Simulation summary

compound	space group	case	method	remark	result	expt.
CoNi	#12	-	r2SCAN meta-GGA	-	mean Bader basin volume (Co) 10.5 Å³; mean Bader basin volume (Ni) 10.7 Å³	-
Cu5Ga2Al	#139	-	r2SCAN meta-GGA	-	interband ε2 (3 eV) 12; interband ε2 (5 eV) 9.0	-
thallium(I) metavanadate	#57	-	r2SCAN meta-GGA	elastically unstable	elastic constant (C11) 36.5 GPa; elastic constant (C12) 31.3 GPa; elastic constant (C13) 29.0 GPa; elastic constant (C22) 46.8 GPa; elastic constant (C23) 21.5 GPa; elastic constant (C33) 76.8 GPa	-
a-Fe66Co8B17C9 (at.%)	-	-	r2SCAN meta-GGA	a learned potential made the glass	harmonic heat capacity (500 K) 0.522 J/(g K); harmonic heat capacity (600 K) 0.533 J/(g K)	-
TiSn4Se10	#12	two-dimensional structure, number of layers: 1	HSE06+D3	-	cleavage energy 0.22 J/m²	-
tetragonal spinel copper manganite(110) surface	-	terminated by a half-occupied layer of Cu, with 2 O beneath	r2SCAN meta-GGA	-	work function 4.93 eV	-
Ca4PtAg	#123	-	r2SCAN meta-GGA	-	states at the Fermi level 0.43 per eV per atom	-
NaTlCdTe2	#12	-	r2SCAN meta-GGA	-	hole mass (harmonic mean over directions) 0.514 m_e; shear modulus (Hill average) 9.59 GPa; Young's modulus (Hill average) 24.93 GPa; Poisson's ratio (Hill average) 0.300; longitudinal speed of sound in a polycrystal 2.405 km/s	-
I4mm Pb2ZrTiO6(110) [perovskite (100)] on P4mm PbTiO3(100)	-	-	r²SCAN+rVV10	-	work of separation 2.31 J/m²; shortest distance across 2.01 Å; interface dipole -0.169 eV	-
AcAg2BSe4	#23	-	HSE06 hybrid DFT	-	theoretical band gap 0.88 eV	-
Rb4CuAu3O8	#8	P = 1.5 GPa	r2SCAN meta-GGA	-	mean electron effective mass 2.38 electron masses	-
SrPdO2	#67	-	HSE06 hybrid DFT	-	theoretical band gap 0.64 eV	-
Na2SnZrS4	#10	-	r2SCAN meta-GGA	-	density 3.627 g/cm³; mean distance to the nearest neighbour 2.693 Å; lattice constant a 6.869 Å; lattice constant b 3.868 Å; lattice constant c 6.979 Å; β of the conventional cell 108.5 °	-
YAg3S3	#148	-	r2SCAN meta-GGA	-	rms displacement at 298 K (Ag, c) 0.249 Å; rms displacement at 298 K (Ag, perpendicular to c) 0.184 Å; rms displacement at 298 K (Y, c) 0.122 Å; rms displacement at 298 K (Y, perpendicular to c) 0.108 Å; rms displacement at 298 K (S, c) 0.134 Å; rms displacement at 298 K (S, perpendicular to c) 0.117 Å	-
NaAgIn2S4	#82	-	MACE-MPA-0+D3(BJ) (machine-learned potential)	-	lowest optical phonon at the zone centre (negative if imaginary) 45.87 cm⁻¹	-
RbSbTeSe	#1	-	r²SCAN+rVV10	-	net magnetic moment 0.00 μB per atom	-
vanadium diarsenide	#12	-	r2SCAN meta-GGA	-	colour CIELAB (L*) 78; colour CIELAB (a*) -1; colour CIELAB (b*) -1; colour CIELAB (C*) 1	-
Rh5ZnGa4	#123	-	r2SCAN meta-GGA	-	absorption of a small sphere in water (400 to 700 nm) 15 μm²/μm³; absorption of a small sphere in water (700 to 1350 nm) 6.5 μm²/μm³	-
Ir5Pt	#65	-	r2SCAN meta-GGA	-	states at the Fermi level per eV per atom of its element (Ir 5d) 1.05; states at the Fermi level per eV per atom of its element (Pt 5d) 0.64	-
Rh2Zr2O7	#227	-	r2SCAN meta-GGA	-	electron density of states mass 1.5 m_e; effective density of conduction states at 300 K 4.5e+19 per cm³; distance to the next conduction band 0.00 eV; hole mass 3.6 m_e; hole density of states mass 9.1 m_e; effective density of valence states at 300 K 6.9e+20 per cm³	-
C17H13NO3	P-1	-	r²SCAN+rVV10	-	energy above hull 192 meV/atom; cohesive energy 5.31 eV/atom; density 1.51 g/cm³	-
MgSc5S6	#12	-	r2SCAN meta-GGA	-	daylight through a 10 nm film 81 %; width of hyperbolic range 0.00 eV; mean interband ε2 from 800 to 2500 nm 28	-
antiferrodistortive strontium titanium oxide	-	Ce dopant on a Sr site (CeSr)	r²SCAN with HSE06 band edges	further charges may be stable; By its imaginary polar vibration the perfect crystal would distort at 0 K, and these numbers are for the undistorted form	zero phonon line (hole capture at charge +1) 1.98 eV; relaxation energy (hole capture at charge +1) 0.75 eV; mean phonon energy (hole capture at charge +1) 60 meV; lower bound on the Huang Rhys factor (hole capture at charge +1) 12.5; classical barrier to nonradiative capture (hole capture at charge +1) 0.51 eV; emission peak if radiative (hole capture at charge +1) 1.23 eV	-
Cd2TeSe	#115	Tl dopant on a Cd site (TlCd)	r²SCAN+rVV10, against HSE06's band edges	-	defect's donor level, below the conduction-band bottom 0.35 eV; defect's deepest level, from the nearer band edge 0.35 eV; peak of the defect's emission 0.62 eV; defect's classical barrier to capture 0.24 eV	-
melt-quenched amorphous Ge13Sb21Te58.1S7.9 (at.%)	-	-	r²SCAN+D3	a learned potential made the glass	formation energy -0.015 eV/atom	-
Ba8Hf6O19	P4/nmm	-	r2SCAN meta-GGA	-	volume 16.3 Å³ per atom	-
Fr3Am(PO4)2	P-3m1	-	HSE06 hybrid DFT	-	theoretical band gap 3.54 eV	-
NiAs-type BaO	P63/mmc	-	r²SCAN+rVV10	-	bulk modulus 78 GPa	BaO (Fm-3m): bulk modulus = 68.5 GPa
YPt6Ga4	#187	-	r2SCAN meta-GGA	-	field gradient Vzz (Y) -5.60 ×10²¹ V/m²; field gradient's asymmetry (Y) 0.00	-
LaLu3S6	#11	-	r2SCAN meta-GGA	-	r2SCAN gap without the coupling 1.31 eV	-
SnIrSe3	#11	-	r²SCAN+rVV10	-	states at the Fermi level 0.34 per eV per atom	-
Sc5Ag3	#193	-	r2SCAN meta-GGA	-	interband ε2 (3 eV) 8.6; interband ε2 (5 eV) 4.5	-